{"formula": "Ba3Ga2Ge4O14", "sg": "No. 150", "xc": "r2SCAN shifted to the HSE06 gap", "energy at which direct absorption first reaches 1 per micrometre [eV]": 4.83, "calculated offset of the absorption onset above the band gap [eV]": 0.55, "energy at which direct absorption first reaches 10 per micrometre [eV]": 5.95, "α_direct at λ = 589 nm [per μm]": 0.00, "η_max of an ideal 0.5 μm thick solar cell (direct transitions only) [%]": 0.0}
{"formula": "potassium tetrahydridozincate", "sg": "No. 62", "xc": "r2SCAN shifted to the HSE06 gap", "energy at which direct absorption first reaches 1 per micrometre [eV]": 5.50, "calculated offset of the absorption onset above the band gap [eV]": 0.24, "energy at which direct absorption first reaches 10 per micrometre [eV]": 5.74, "α_direct at λ = 589 nm [per μm]": 0.00, "η_max of an ideal 0.5 μm thick solar cell (direct transitions only) [%]": 0.0}
{"formula": "Ba3Fe2Ta6O21", "sg": "No. 15", "xc": "r2SCAN+U shifted to the HSE06 gap", "energy at which direct absorption first reaches 1 per micrometre [eV]": 3.91, "calculated offset of the absorption onset above the band gap [eV]": 0.19, "energy at which direct absorption first reaches 10 per micrometre [eV]": 4.59, "α_direct at λ = 589 nm [per μm]": 0.00, "η_max of an ideal 0.5 μm thick solar cell (direct transitions only) [%]": 0.1}
{"formula": "Tl2Co3Br8", "sg": "C2/m", "xc": "r2SCAN+U+rVV10 shifted to the HSE06 gap", "energy at which direct absorption first reaches 1 per micrometre [eV]": 3.24, "calculated offset of the absorption onset above the band gap [eV]": 0.17, "energy at which direct absorption first reaches 10 per micrometre [eV]": 4.05, "α_direct at λ = 589 nm [per μm]": 0.00, "η_max of an ideal 0.5 μm thick solar cell (direct transitions only) [%]": 2.4}
{"formula": "EuAl2S4", "sg": "Cccm", "xc": "r2SCAN shifted to the HSE06 gap", "energy at which direct absorption first reaches 1 per micrometre [eV]": 3.38, "calculated offset of the absorption onset above the band gap [eV]": 0.17, "energy at which direct absorption first reaches 10 per micrometre [eV]": 7.13, "α_direct at λ = 589 nm [per μm]": 0.00, "η_max of an ideal 0.5 μm thick solar cell (direct transitions only) [%]": 1.8}
{"formula": "Ba6Nb2O11", "sg": "No. 1", "xc": "r2SCAN shifted to the HSE06 gap", "energy at which direct absorption first reaches 1 per micrometre [eV]": 5.09, "calculated offset of the absorption onset above the band gap [eV]": 0.19, "energy at which direct absorption first reaches 10 per micrometre [eV]": 5.33, "α_direct at λ = 589 nm [per μm]": 0.00, "η_max of an ideal 0.5 μm thick solar cell (direct transitions only) [%]": 0.0}
{"formula": "SrBi2Al2O7", "sg": "No. 155", "xc": "r2SCAN shifted to the HSE06 gap", "energy at which direct absorption first reaches 1 per micrometre [eV]": 4.68, "calculated offset of the absorption onset above the band gap [eV]": 0.09, "energy at which direct absorption first reaches 10 per micrometre [eV]": 5.08, "α_direct at λ = 589 nm [per μm]": 0.00, "η_max of an ideal 0.5 μm thick solar cell (direct transitions only) [%]": 0.0}
{"formula": "C6H8N2O2S", "sg": "P-1", "xc": "r2SCAN+rVV10 shifted to the HSE06 gap", "energy at which direct absorption first reaches 1 per micrometre [eV]": 4.26, "calculated offset of the absorption onset above the band gap [eV]": 0.57, "energy at which direct absorption first reaches 10 per micrometre [eV]": 4.46, "α_direct at λ = 589 nm [per μm]": 0.00, "η_max of an ideal 0.5 μm thick solar cell (direct transitions only) [%]": 0.2}
{"formula": "KNaAgBr3", "sg": "No. 11", "xc": "r2SCAN+rVV10 shifted to the HSE06 gap", "energy at which direct absorption first reaches 1 per micrometre [eV]": 3.64, "calculated offset of the absorption onset above the band gap [eV]": 0.05, "energy at which direct absorption first reaches 10 per micrometre [eV]": 4.20, "α_direct at λ = 589 nm [per μm]": 0.00, "η_max of an ideal 0.5 μm thick solar cell (direct transitions only) [%]": 0.8}
{"formula": "C8H24AsInSi2", "sg": "No. 2", "xc": "r2SCAN+rVV10 shifted to the HSE06 gap", "energy at which direct absorption first reaches 1 per micrometre [eV]": 4.82, "calculated offset of the absorption onset above the band gap [eV]": 0.06, "energy at which direct absorption first reaches 10 per micrometre [eV]": 5.28, "α_direct at λ = 589 nm [per μm]": 0.00, "η_max of an ideal 0.5 μm thick solar cell (direct transitions only) [%]": 0.0}
{"formula": "K6OSe2", "sg": "No. 164", "xc": "r2SCAN+rVV10 shifted to the HSE06 gap", "energy at which direct absorption first reaches 1 per micrometre [eV]": 2.87, "calculated offset of the absorption onset above the band gap [eV]": 0.05, "energy at which direct absorption first reaches 10 per micrometre [eV]": 3.80, "α_direct at λ = 589 nm [per μm]": 0.00, "η_max of an ideal 0.5 μm thick solar cell (direct transitions only) [%]": 5.8}
{"formula": "K2MnVBr6", "sg": "No. 14", "xc": "r2SCAN+U+rVV10 shifted to the HSE06 gap", "energy at which direct absorption first reaches 1 per micrometre [eV]": 3.75, "calculated offset of the absorption onset above the band gap [eV]": 0.32, "energy at which direct absorption first reaches 10 per micrometre [eV]": 5.09, "α_direct at λ = 589 nm [per μm]": 0.00, "η_max of an ideal 0.5 μm thick solar cell (direct transitions only) [%]": 0.4}
{"formula": "K2Cu3P4O12F4", "sg": "No. 14", "xc": "r2SCAN shifted to the HSE06 gap", "energy at which direct absorption first reaches 1 per micrometre [eV]": 4.06, "calculated offset of the absorption onset above the band gap [eV]": 0.16, "energy at which direct absorption first reaches 10 per micrometre [eV]": 4.10, "α_direct at λ = 589 nm [per μm]": 0.00, "η_max of an ideal 0.5 μm thick solar cell (direct transitions only) [%]": 0.0}
{"formula": "C14H16O", "sg": "No. 2", "xc": "r2SCAN+rVV10 shifted to the HSE06 gap", "energy at which direct absorption first reaches 1 per micrometre [eV]": 4.72, "calculated offset of the absorption onset above the band gap [eV]": 0.36, "energy at which direct absorption first reaches 10 per micrometre [eV]": 4.87, "α_direct at λ = 589 nm [per μm]": 0.00, "η_max of an ideal 0.5 μm thick solar cell (direct transitions only) [%]": 0.0}
{"formula": "K2UI2Cl4", "sg": "No. 12", "xc": "r2SCAN+U shifted to the HSE06 gap", "energy at which direct absorption first reaches 1 per micrometre [eV]": 3.38, "calculated offset of the absorption onset above the band gap [eV]": 0.55, "energy at which direct absorption first reaches 10 per micrometre [eV]": 5.23, "α_direct at λ = 589 nm [per μm]": 0.00, "η_max of an ideal 0.5 μm thick solar cell (direct transitions only) [%]": 1.5}
{"formula": "AgInI4", "sg": "No. 82", "xc": "r2SCAN+rVV10 shifted to the HSE06 gap", "energy at which direct absorption first reaches 1 per micrometre [eV]": 2.85, "calculated offset of the absorption onset above the band gap [eV]": 0.03, "energy at which direct absorption first reaches 10 per micrometre [eV]": 3.32, "α_direct at λ = 589 nm [per μm]": 0.00, "η_max of an ideal 0.5 μm thick solar cell (direct transitions only) [%]": 6.4}
{"formula": "Rb3BaNi2F9", "sg": "No. 164", "xc": "r2SCAN+U shifted to the HSE06 gap", "energy at which direct absorption first reaches 1 per micrometre [eV]": 6.63, "calculated offset of the absorption onset above the band gap [eV]": 0.20, "energy at which direct absorption first reaches 10 per micrometre [eV]": 6.71, "α_direct at λ = 589 nm [per μm]": 0.00, "η_max of an ideal 0.5 μm thick solar cell (direct transitions only) [%]": 0.0}
{"formula": "KAuBr2", "sg": "No. 166", "xc": "r2SCAN shifted to the HSE06 gap + SOC", "energy at which direct absorption first reaches 1 per micrometre [eV]": 4.88, "calculated offset of the absorption onset above the band gap [eV]": 0.77, "energy at which direct absorption first reaches 10 per micrometre [eV]": 5.49, "α_direct at λ = 589 nm [per μm]": 0.00, "η_max of an ideal 0.5 μm thick solar cell (direct transitions only) [%]": 0.0}
{"formula": "TlBa2YF8", "sg": "No. 119", "xc": "r2SCAN shifted to the HSE06 gap", "energy at which direct absorption first reaches 1 per micrometre [eV]": 6.01, "calculated offset of the absorption onset above the band gap [eV]": 0.19, "energy at which direct absorption first reaches 10 per micrometre [eV]": 6.01, "α_direct at λ = 589 nm [per μm]": 0.00, "η_max of an ideal 0.5 μm thick solar cell (direct transitions only) [%]": 0.0}
{"formula": "Ba2Zn(PO4)2", "sg": "No. 12", "xc": "r2SCAN shifted to the HSE06 gap", "energy at which direct absorption first reaches 1 per micrometre [eV]": 6.63, "calculated offset of the absorption onset above the band gap [eV]": 1.20, "energy at which direct absorption first reaches 10 per micrometre [eV]": 7.40, "α_direct at λ = 589 nm [per μm]": 0.00, "η_max of an ideal 0.5 μm thick solar cell (direct transitions only) [%]": 0.0}
{"formula": "BSCl", "sg": "No. 62", "xc": "r2SCAN+rVV10 shifted to the HSE06 gap", "energy at which direct absorption first reaches 1 per micrometre [eV]": 3.89, "calculated offset of the absorption onset above the band gap [eV]": 0.06, "energy at which direct absorption first reaches 10 per micrometre [eV]": 5.39, "α_direct at λ = 589 nm [per μm]": 0.00, "η_max of an ideal 0.5 μm thick solar cell (direct transitions only) [%]": 0.1}
{"formula": "C15H16O2S", "sg": "P-1", "xc": "r2SCAN+rVV10 shifted to the HSE06 gap", "energy at which direct absorption first reaches 1 per micrometre [eV]": 2.93, "calculated offset of the absorption onset above the band gap [eV]": 0.09, "energy at which direct absorption first reaches 10 per micrometre [eV]": 2.99, "α_direct at λ = 589 nm [per μm]": 0.00, "η_max of an ideal 0.5 μm thick solar cell (direct transitions only) [%]": 5.0}
{"formula": "CsPb2CeCl8", "sg": "No. 10", "xc": "r2SCAN+U shifted to the HSE06 gap", "energy at which direct absorption first reaches 1 per micrometre [eV]": 5.42, "calculated offset of the absorption onset above the band gap [eV]": 1.43, "energy at which direct absorption first reaches 10 per micrometre [eV]": 6.24, "α_direct at λ = 589 nm [per μm]": 0.00, "η_max of an ideal 0.5 μm thick solar cell (direct transitions only) [%]": 0.0}
{"formula": "KSr2PuO5", "sg": "No. 71", "xc": "r2SCAN shifted to the HSE06 gap", "energy at which direct absorption first reaches 1 per micrometre [eV]": 3.31, "calculated offset of the absorption onset above the band gap [eV]": 0.46, "energy at which direct absorption first reaches 10 per micrometre [eV]": 5.25, "α_direct at λ = 589 nm [per μm]": 0.00, "η_max of an ideal 0.5 μm thick solar cell (direct transitions only) [%]": 1.4}
{"formula": "LiMnInCl4", "sg": "No. 11", "xc": "r2SCAN+U+rVV10 shifted to the HSE06 gap", "energy at which direct absorption first reaches 1 per micrometre [eV]": 4.51, "calculated offset of the absorption onset above the band gap [eV]": 0.11, "energy at which direct absorption first reaches 10 per micrometre [eV]": 4.61, "α_direct at λ = 589 nm [per μm]": 0.00, "η_max of an ideal 0.5 μm thick solar cell (direct transitions only) [%]": 0.0}
{"formula": "BaSr2TeO6", "sg": "P21/c", "xc": "r2SCAN shifted to the HSE06 gap", "energy at which direct absorption first reaches 1 per micrometre [eV]": 5.53, "calculated offset of the absorption onset above the band gap [eV]": 0.59, "energy at which direct absorption first reaches 10 per micrometre [eV]": 6.05, "α_direct at λ = 589 nm [per μm]": 0.00, "η_max of an ideal 0.5 μm thick solar cell (direct transitions only) [%]": 0.0}
{"formula": "calcium nitride fluoride", "sg": "No. 166", "xc": "r2SCAN shifted to the HSE06 gap", "energy at which direct absorption first reaches 1 per micrometre [eV]": 3.12, "calculated offset of the absorption onset above the band gap [eV]": 0.03, "energy at which direct absorption first reaches 10 per micrometre [eV]": 3.61, "α_direct at λ = 589 nm [per μm]": 0.00, "η_max of an ideal 0.5 μm thick solar cell (direct transitions only) [%]": 3.2}
{"formula": "C2H5N4O3PZn", "sg": "No. 14", "xc": "r2SCAN+rVV10 shifted to the HSE06 gap", "energy at which direct absorption first reaches 1 per micrometre [eV]": 6.13, "calculated offset of the absorption onset above the band gap [eV]": 0.02, "energy at which direct absorption first reaches 10 per micrometre [eV]": 6.13, "α_direct at λ = 589 nm [per μm]": 0.00, "η_max of an ideal 0.5 μm thick solar cell (direct transitions only) [%]": 0.0}
{"formula": "SiSeS", "sg": "No. 14", "xc": "r2SCAN+rVV10 shifted to the HSE06 gap", "energy at which direct absorption first reaches 1 per micrometre [eV]": 3.83, "calculated offset of the absorption onset above the band gap [eV]": 0.14, "energy at which direct absorption first reaches 10 per micrometre [eV]": 4.24, "α_direct at λ = 589 nm [per μm]": 0.00, "η_max of an ideal 0.5 μm thick solar cell (direct transitions only) [%]": 0.2}
{"formula": "CaPb(BO3)2", "sg": "No. 148", "xc": "r2SCAN shifted to the HSE06 gap", "energy at which direct absorption first reaches 1 per micrometre [eV]": 4.19, "calculated offset of the absorption onset above the band gap [eV]": 0.56, "energy at which direct absorption first reaches 10 per micrometre [eV]": 4.49, "α_direct at λ = 589 nm [per μm]": 0.00, "η_max of an ideal 0.5 μm thick solar cell (direct transitions only) [%]": 0.0}
{"formula": "RbSrHoBr6", "sg": "No. 163", "xc": "r2SCAN+rVV10 shifted to the HSE06 gap", "remark": "4f levels left out", "energy at which direct absorption first reaches 1 per micrometre [eV]": 5.97, "calculated offset of the absorption onset above the band gap [eV]": 0.05, "energy at which direct absorption first reaches 10 per micrometre [eV]": 6.04, "α_direct at λ = 589 nm [per μm]": 0.00, "η_max of an ideal 0.5 μm thick solar cell (direct transitions only) [%]": 0.0}
{"formula": "tricesium hexafluoroaluminate", "sg": "No. 148", "xc": "r2SCAN shifted to the HSE06 gap", "energy at which direct absorption first reaches 1 per micrometre [eV]": 9.02, "calculated offset of the absorption onset above the band gap [eV]": 0.45, "energy at which direct absorption first reaches 10 per micrometre [eV]": 9.68, "α_direct at λ = 589 nm [per μm]": 0.00, "η_max of an ideal 0.5 μm thick solar cell (direct transitions only) [%]": 0.0}